DFT results

Within DFT-r2SCAN, orthorhombic SrCuO2 is found to have a cell volume V (Z = 4) of 228.0 Å³.
Within DFT-PBE, Ru2FeSi [Fm-3m] is found to have a cell volume V of 205.6 Å³ and a number of atoms in the cell of 16.
Within DFT-r2SCAN, HgGaF6 [P-1] is found to have a conventional cell volume (Z = 1) of 106.1 Å³ and a volume per atom of 13.26 Å³.
Within DFT-HSE06, Ni2CuSn [P4/mmm] is found to have a cell volume V (4 atoms) of 52.09 Å³ and a volume per atom of 13.02 Å³.
Within DFT-r2SCAN, ZrVGa [Pnma] is found to have a unit cell volume of 211.3 Å³ and a number of formula units Z of 4.
Mg2ZnCdS3Se [P4/mmm] was studied in DFT-r2SCAN, where its cell volume V equals 150.6 Å³ and its number of formula units Z equals 1.
Lu2RuIr [Fm-3m] was studied in MACE-MPA-0 (machine-learned potential), where its unit-cell volume equals 296.0 Å³ and its number of atoms in the cell equals 16.
Within DFT-PBEsol, Bi2GaTlO6 [P-6m2] is found to have a volume of the unit cell (Z = 1) of 148.3 Å³.
Within DFT-r2SCAN, Cs2HgMnCl6 [P4/mbm] is found to have a volume of the unit cell (Z = 2) of 587.0 Å³.
ZnSc8Hf6N15 [R3m] was studied in DFT-r2SCAN, where its cell volume V (hexagonal axes, 90 atoms) equals 1038 Å³.
InGaPAs [P3m1] was studied in PET-OMat-S (machine-learned potential), where its volume of the conventional unit cell (4 atoms) equals 100.6 Å³.
V5O6 [Fddd] was studied in DFT-r2SCAN, where its volume of the conventional unit cell (Z = 8) equals 890.6 Å³.
Within DFT-PBE, MgCu2Zn3O6 [R3] is found to have a unit cell volume (hexagonal axes) of 440.1 Å³ and a number of formula units Z of 3.
Within GFN1-xTB (tight binding), NbW2MoSe8 [Imm2] is found to have a volume of the unit cell of 447.9 Å³, a number of atoms in the cell of 24 and a volume per atom of 18.66 Å³.
Within MACE-MPA-0 (machine-learned potential), Mg2PCl [P-6m2] is found to have a unit cell volume (4 atoms) of 91.29 Å³.
Within DFT-PBE, Sr2CeIrO6 [P21/c] is found to have a volume of the unit cell (20 atoms) of 288.0 Å³.